Computed values

When CaSr2SbN (P4/mmm, no. 123) is calculated with r2SCAN, the cell volume is 131.1 Å³ and the number of atoms in the cell is 5.

We ran HSE06 on In3Al3SbAs5 (Cm, no. 8) and found that its cell volume is 651.4 Å³ and its number of formula units Z is 2.

When In3Pt2 (P-3m1, no. 164) is calculated with MS2, the cell volume (5 atoms) is 98.77 Å³.

When BiAg2SbS2Cl4 (Amm2, no. 38) is calculated with PBEsol+D3(BJ), the cell volume is 438.6 Å³ and the number of atoms in the cell is 20.

When GeSc2S2Te2 (Imm2, no. 44) is calculated with PET-OMAD-S (machine-learned potential), the cell volume (Z = 2) is 336.3 Å³.

When ordered W0.25Mo0.75N (C2/m, no. 12) is calculated with PBE, the cell volume is 161.6 Å³ and the number of atoms in the cell is 16.

When AgPtRb (Pc, no. 7) is calculated with r2SCAN, the cell volume is 155.8 Å³ and the number of atoms in the cell is 6.

We ran r2SCAN on PtVTi2 (Fm-3m, no. 225) and found that its cell volume (Z = 4) is 243.1 Å³.

We ran OFR2 on Ag2RuW (Cmcm, no. 63) and found that its cell volume (Z = 4) is 248.5 Å³ and its volume per atom is 15.53 Å³.

We ran r2SCAN on FeCuSrS3 (Cmcm, no. 63) and found that its cell volume is 455.8 Å³, its number of formula units Z is 4 and its volume per atom is 18.99 Å³.

When gallium(II) sulfide (R-3m, no. 166) is calculated with r2SCAN+rVV10, the cell volume (hexagonal axes, 12 atoms) is 259.3 Å³.

When lanthanum dicarbide (Fm-3m, no. 225) is calculated with r2SCAN, the cell volume is 215.3 Å³ and the number of atoms in the cell is 12.

We ran PET-OMat-S (machine-learned potential) on Al4PAs3 (C2/m, no. 12) and found that its cell volume is 288.2 Å³ and its number of formula units Z is 2.

When Cd3MgS2Se2 (Cmm2) is calculated with MACE-MPA-0+D3(BJ) (machine-learned potential), the cell volume is 421.1 Å³ and the number of formula units Z is 2.

We ran r2SCAN+rVV10 on Ac2O2Se (I4/mmm, no. 139) and found that its cell volume is 224.4 Å³ and its number of formula units Z is 2.

We ran PET-OMat-S (machine-learned potential) on CoRuWTi (P4mm, no. 99) and found that its cell volume (Z = 1) is 56.07 Å³ and its volume per atom is 14.02 Å³.